When P21/m HfTe3(001) on P-3m1 MgCl2(0001) is calculated with r2SCAN+rVV10 with HSE06 band edges (remark: this method failed a lab check: a barrier's change between two metals on one substrate), the n-type Schottky barrier is 3.01 eV and the p-type Schottky barrier is 3.99 eV.

When P63/mmc Ti2AlC(0001) on C2/c YNbO4(010) is calculated with r2SCAN+rVV10 with HSE06 band edges (remark: this method failed a lab check: a barrier's change between two metals on one substrate), the n-type Schottky barrier is 0.86 eV and the p-type Schottky barrier is 4.33 eV.

When GaP(001) covered by La is calculated with r2SCAN with HSE06 band edges (remark: this method failed a lab check: a barrier's change between two contacts on one III–V crystal; this method failed a lab check: a barrier's change between two nitrides or other such compounds on Si or Ge), the n-type Schottky barrier is 0.766 eV and the p-type Schottky barrier is 1.47 eV.

When cubic SrTiO3(100) covered by cubic NbN(100) is calculated with r2SCAN+rVV10 with HSE06 band edges (remark: this method failed a lab check: a barrier's change between two metals on one substrate), the n-type Schottky barrier is 0.07 eV and the p-type Schottky barrier is 3.26 eV.

When AlSb(001) covered by AuGa2 is calculated with r2SCAN with HSE06 band edges (remark: this method failed a lab check: a barrier's change between two contacts on one III–V crystal; this method failed a lab check: a barrier's change between two nitrides or other such compounds on Si or Ge), the n-type Schottky barrier is 1.12 eV and the p-type Schottky barrier is 0.45 eV.

When CuAu(101)/Ta2O5(100) (B-type pentoxide type) is calculated with r2SCAN+rVV10 with HSE06 band edges, the n-type Schottky barrier is 0.61 eV.

We ran r2SCAN+rVV10 with HSE06 band edges on Pbcn Mo2C(101) on I-42m Zr3GeO8(101) (remark: this method failed a lab check: a barrier's change between two metals on one substrate) and found that its n-type Schottky barrier is 1.72 eV and its p-type Schottky barrier is 3.99 eV.

We ran r2SCAN+rVV10 with HSE06 band edges on P42/n Zr3Si(100) on Cmc21 SrBi2Ta2O9(100) (remark: this method failed a lab check: a barrier's change between two metals on one substrate) and found that its n-type Schottky barrier is 0.81 eV and its p-type Schottky barrier is 2.93 eV.

We ran r2SCAN+rVV10 with HSE06 band edges on tetragonal NbO2(100) covered by orthorhombic Pt2Ge3(100) (remark: this method failed a lab check: a barrier's change between two metals on one substrate) and found that its n-type Schottky barrier is 0.450 eV and its p-type Schottky barrier is 1.07 eV.

We ran r2SCAN+rVV10 with HSE06 band edges on Fm-3m Ag(110) on C2/c LiTa3O8(110) (remark: this method failed a lab check: a barrier's change between two metals on one substrate) and found that its n-type Schottky barrier is 0.196 eV and its p-type Schottky barrier is 4.71 eV.

When AlGaAs2(110) covered by Ca2N is calculated with r2SCAN with HSE06 band edges (remark: this method failed its lab check), the n-type Schottky barrier is 0.72 eV and the p-type Schottky barrier is 1.02 eV.

We ran r2SCAN with HSE06 band edges on Si(001) covered by CaSi and found that its n-type Schottky barrier is 0.520 eV and its p-type Schottky barrier is 0.599 eV.

When orthorhombic SrBi2Ta2O9(100) covered by B2 NdHg(100) is calculated with r2SCAN+rVV10 with HSE06 band edges (remark: this method failed a lab check: a barrier's change between two metals on one substrate; 4f levels left out), the n-type Schottky barrier is 0.657 eV and the p-type Schottky barrier is 3.08 eV.

When Pb(001)/TiO2-terminated SrTiO3(001) (cubic perovskite type) is calculated with r2SCAN+rVV10 with HSE06 band edges, the n-type Schottky barrier is 0.32 eV.

When diamond(001) covered by VPt is calculated with r2SCAN with HSE06 band edges (remark: this method failed its lab check), the n-type Schottky barrier is 4.07 eV and the p-type Schottky barrier is 1.22 eV.

When Pm-3m YB6(111) on Fm-3m BaTe(100) is calculated with r2SCAN+rVV10 with HSE06 band edges (remark: this method failed a lab check: a barrier's change between two metals on one substrate), the n-type Schottky barrier is 0.720 eV and the p-type Schottky barrier is 1.32 eV.

We ran r2SCAN with HSE06 band edges on Ga2AsP(110) covered by TaGe2 (remark: this method failed a lab check: a barrier's change between two contacts on one III–V crystal; this method failed a lab check: a barrier's change between two nitrides or other such compounds on Si or Ge) and found that its n-type Schottky barrier is 0.79 eV and its p-type Schottky barrier is 1.01 eV.

We ran r2SCAN+rVV10 with HSE06 band edges on trigonal Pr2O3(0001) covered by hexagonal Tm(0001), coincidence cell 2 (remark: this method failed a lab check: a barrier's change between two metals on one substrate; 4f levels left out) and found that its n-type Schottky barrier is 0.728 eV and its p-type Schottky barrier is 4.47 eV.

When Cu(001) on ZrO2(111) (baddeleyite structure) is calculated with r2SCAN+rVV10 with HSE06 band edges, the n-type Schottky barrier is 1.27 eV. Experiment gives Cu on ZrO2 a Schottky barrier for electrons of 3.25 eV (ALD film on (100) Si, internal photoemission).

When Tb on CdZnTe2(110) is calculated with r2SCAN with HSE06 band edges (remark: this method failed a lab check: a barrier's change between two contacts on one III–V crystal; this method failed a lab check: a barrier's change between two nitrides or other such compounds on Si or Ge; 4f levels left out), the n-type Schottky barrier is 0.13 eV and the p-type Schottky barrier is 1.35 eV.

When PdCu3 on AlGaN2(000-1) is calculated with r2SCAN with HSE06 band edges (remark: this method failed its lab check), the n-type Schottky barrier is 2.87 eV and the p-type Schottky barrier is 1.32 eV.

When hexagonal ZnS(10-10) [4H polytype] covered by α-Al(100), coincidence cell 4 is calculated with r2SCAN+rVV10 with HSE06 band edges (remark: this method failed a lab check: a barrier's change between two metals on one substrate), the n-type Schottky barrier is 1.46 eV and the p-type Schottky barrier is 1.98 eV. When Al on ZnS is measured, the Schottky barrier for electrons is 0.8 eV (300 K, n-type; average where reported values spread).

When NiB on GaAs(001) is calculated with r2SCAN with HSE06 band edges (remark: this method failed its lab check), the n-type Schottky barrier is 0.76 eV and the p-type Schottky barrier is 0.47 eV.

When B1 MgO(100) covered by trigonal Sc2C(0001) is calculated with r2SCAN+rVV10 with HSE06 band edges (remark: this method failed a lab check: a barrier's change between two metals on one substrate), the n-type Schottky barrier is 0.988 eV and the p-type Schottky barrier is 5.71 eV.